DFT results

Compound	Space group	Theory	Result
monoclinic RuCo2Ni	Cm, monoclinic	PET-OMat-S (machine-learned potential)	incompressibility 172 GPa
orthorhombic SrCaMgAs2	Cmc21, orthorhombic	r2SCAN	powder SHG coefficient 9.36 pm/V; maximum SHG coefficient d for parallel pump and harmonic polarizations 13.3 pm/V; Miller's rule coefficient Δ 0.031 pm/V
trigonal MgHf2N3	P-3m1, trigonal	r2SCAN	incompressibility 220 GPa
CsCl-type YRh	-	r2SCAN	elastic stiffness constant C11 165 GPa; elastic stiffness constant C12 93.3 GPa; elastic stiffness constant C44 36.7 GPa